First-principles data

compound  space group  theory  unit cell volume (hexagonal axes) [Å³]  number of formula units Z
Ta2VN3  R32  LDA  175.6  3